First-principles data

HSE06+SOC run on MgS1−xSex (x = 0.875)/InP heterojunction, strained to Ge0.875Sn0.125 (110) (remark: this method failed a lab check: barrier for electrons) finished: electron barrier from the first layer into the second = -0.628 eV
HSE06+SOC run on ZnS1−xTex (x = 0.875)/CdS1−xTex (x = 0.125) heterojunction, strained to InP (001) finished: electron barrier from the first layer into the second = -1.269 eV, hole barrier from the first layer into the second = 0.946 eV, calculated first layer's gap = 1.949 eV, calculated second layer's gap = 1.626 eV
HSE06+SOC run on GaSb/In0.6875Al0.1875Ga0.125As on GaSb(001) finished: electron barrier from the first layer into the second = -0.659 eV, hole barrier from the first layer into the second = 0.562 eV, calculated first layer's gap = 0.589 eV, calculated second layer's gap = 0.492 eV
HSE06+SOC run on InxGa1−xAs (x = 0.125)/Ge heterojunction, strained to Ge (110) (remark: this method failed a lab check: barrier for electrons) finished: electron barrier from the first layer into the second = 0.104 eV
HSE06+SOC run on GaAs1−xPx (x = 0.125)/MgS1−xTex (x = 0.0625) heterojunction, strained to Ge (110) (remark: this method failed a lab check: barrier for electrons) finished: electron barrier from the first layer into the second = 0.451 eV
HSE06+SOC run on InxAl1−xAs (x = 0.875)/AlSb heterojunction, strained to InP0.6875Sb0.3125 (001) finished: electron barrier from the first layer into the second = 1.20 eV, hole barrier from the first layer into the second = -0.270 eV, calculated first layer's gap = 0.487 eV, calculated second layer's gap = 1.42 eV
HSE06+SOC run on ZnTe/MgTe heterojunction, strained to MgSe0.3125Te0.6875 (001) finished: electron barrier from the first layer into the second = 0.461 eV, hole barrier from the first layer into the second = 0.829 eV, calculated first layer's gap = 1.73 eV, calculated second layer's gap = 3.02 eV
HSE06+SOC run on GaSb/InAs1−xSbx (x = 0.0625) heterojunction, strained to Al0.0625Ga0.9375Sb (110) finished: electron barrier from the first layer into the second = -0.906 eV, hole barrier from the first layer into the second = 0.529 eV, calculated first layer's gap = 0.585 eV, calculated second layer's gap = 0.207 eV
HSE06+SOC run on GaAs1−xSbx (x = 0.8125)/InxAl1−xAs (x = 0.5625) heterojunction, strained to In0.8125Ga0.1875As (001) finished: electron barrier from the first layer into the second = -0.191 eV, hole barrier from the first layer into the second = 0.731 eV, calculated first layer's gap = 0.561 eV, calculated second layer's gap = 1.10 eV
HSE06+SOC run on GaAs1−xPx (x = 0.375)/AlP heterojunction, strained to Al0.1875Ga0.8125P (001) finished: electron barrier from the first layer into the second = -0.604 eV, hole barrier from the first layer into the second = 1.088 eV, calculated first layer's gap = 1.728 eV, calculated second layer's gap = 2.213 eV
HSE06+SOC run on AlAs0.125P0.875/Al0.0625Ga0.9375As on In0.25Al0.75P(001) finished: electron barrier from the first layer into the second = 0.435 eV, hole barrier from the first layer into the second = -1.003 eV, calculated first layer's gap = 2.016 eV, calculated second layer's gap = 1.448 eV
HSE06+SOC run on ZnTe/Zn0.625Cd0.25Mg0.125Se0.5Te0.5 heterojunction, strained to ZnTe (001) finished: electron barrier from the first layer into the second = -0.592 eV, hole barrier from the first layer into the second = 0.365 eV, calculated first layer's gap = 1.989 eV, calculated second layer's gap = 1.763 eV
a dielectric-dependent hybrid+SOC run on La0.5Y0.5Al0.5Sc0.5O3/AgTaxNb1−xO3 (x = 0.5) heterojunction, strained to SrTiO3 (001) (remark: this method failed a lab check: barrier for electrons) finished: electron barrier from the first layer into the second = -3.13 eV
HSE06+SOC run on AlxGa1−xP (x = 0.625)/GaP1−xSbx (x = 0.0625) heterojunction, strained to Al0.625Ga0.375P (110) finished: electron barrier from the first layer into the second = 0.305 eV, hole barrier from the first layer into the second = -0.622 eV, calculated first layer's gap = 2.237 eV, calculated second layer's gap = 1.920 eV
HSE06+SOC run on Al0.1875Ga0.8125As/Al0.3125Ga0.6875As on GaAs(001) finished: electron barrier from the first layer into the second = 0.112 eV, hole barrier from the first layer into the second = 0.0723 eV, calculated first layer's gap = 1.53 eV, calculated second layer's gap = 1.72 eV
HSE06+SOC run on Si1−xGex (x = 0.75)/Si1−xGex (x = 0.46875) heterojunction, strained to Si0.25Ge0.75 (001) finished: electron barrier from the first layer into the second = -0.292 eV, hole barrier from the first layer into the second = 0.175 eV, calculated first layer's gap = 0.925 eV, calculated second layer's gap = 0.807 eV